* InRa2Sb2F (101) (#132): DFT-r2SCAN surface energy σ 0.48 J/m^2
* Zn2Hg2TeSe3 (210) (#5): r2SCAN+rVV10 surface energy σ 0.39 J/m^2
* antifluorite Rb2O (Fm-3m), (211) surface: DFT-r2SCAN surface energy σ 0.30 J/m^2
* SnHgSe (11-20) (#156), 10.3 Å thick: DFT-HSE06 surface energy σ 0.10 J/m^2
* GaZr4N2 (023) (#63): DFT-r2SCAN surface energy σ 1.92 J/m^2
* D019 PtCo3 (10-11): DFT-r2SCAN surface energy σ 2.36 J/m^2
* Sc2SbTe (10-10) (#194): r2SCAN+rVV10 surface energy σ 0.88 J/m^2
* Hf2MnAl3 (R-3m), (01-12) surface: DFT-r2SCAN surface energy σ 2.09 J/m^2
* Mg2CdZnO4 (I-42m), (100) surface, 7.1 Å film: r2SCAN+D3(BJ)-ATM surface energy σ 2.73 J/m^2
* Ti3Te (111) (#221), 11.8 Å thick: DFT-r2SCAN surface energy σ 1.27 J/m^2
* YGd3O6 (12-32) (#148): DFT-r2SCAN surface energy σ 1.34 J/m^2
* BiSn8Be8As12P3 (001) (#5): DFT-r2SCAN surface energy σ 0.89 J/m^2
* ZnCd3Se4 (331) (#215): DFT-r2SCAN surface energy σ 0.49 J/m^2
* SrNiGeN (P4/nmm), (100) surface, 3.8 Å film: DFT-r2SCAN surface energy σ 1.15 J/m^2
* Cd5TeS4 (I-4m2), (1110) surface, ending in Cd5TeS4 over Cd5TeS4: r2SCAN+rVV10 surface energy σ 0.50 J/m^2
* ZnIr2Sc3 (110) (#123), 6.7 Å thick: DFT-PBEsol surface energy σ 1.71 J/m^2
* Cu2Au5 (100) (#15), 12.6 Å thick: EAM (force field) surface energy σ 1.66 J/m^2
* Cu5S3 (20-1) (#12): DFT-PBEsol surface energy σ 0.25 J/m^2
* YBiF6 (Fm-3m), (100) surface, ending in F over YBiF4: DFT-r2SCAN surface energy σ 0.37 J/m^2
* MgFe2 (P63/mmc), (10-10) surface, 8.3 Å film: DFT-HSE06 (remark: doubtful: it includes the strain energy of another functional's geometry) surface energy σ 1.22 J/m^2
* PdMg2Sr (041) (#63): DFT-r2SCAN surface energy σ 0.70 J/m^2
* ZrW7 (P4/mmm), (312) surface: r2SCAN+rVV10 surface energy σ 3.77 J/m^2
* Y2Mn2B2C (C2/m), (100) surface, ending in half a plane of C over Y: DFT-r2SCAN surface energy σ 2.03 J/m^2
* InBa (110) (#221): DFT-r2SCAN surface energy σ 0.48 J/m^2
* Hf5Ge3 (P63/mcm), (11-22) surface: DFT-r2SCAN surface energy σ 1.87 J/m^2
* Pd4Te (001) (#114), 11.5 Å thick: DFT-r2SCAN surface energy σ 1.14 J/m^2
* scheelite-type calcium wolframate (101), 4.7 Å thick: HISS (remark: doubtful: it includes the strain energy of another functional's geometry) surface energy σ 0.47 J/m^2
* K3NaBe2F8 (P-3m1), (11-20) surface: DFT-r2SCAN surface energy σ 0.41 J/m^2
* PdPtSi4 (11-20) (#166), 6.1 Å thick: DFT (LDA) (remark: doubtful: it includes the strain energy of another functional's geometry) surface energy σ 1.37 J/m^2
* GeOs4Te7 (10-11) (#146): DFT-r2SCAN surface energy σ 0.85 J/m^2
* BeTa3B5 (11-23) (#155): DFT-r2SCAN surface energy σ 2.25 J/m^2
* α-polonium (210), outermost layer Po, subsurface Po: r2SCAN+rVV10 surface energy σ 0.39 J/m^2